Calculated properties

| crystal | symmetry | method | remark | energy of mixing from MgCdZn2S4 and MgCdZn2Te4 in the Cm structure [meV/atom] |
|---|---|---|---|---|
| Cd1 Mg1 S2 Te2 Zn2 | Cm, No. 8 | PBEsol+D3(BJ) | doubtful: it includes the strain energy of another functional's geometry | 48.86 |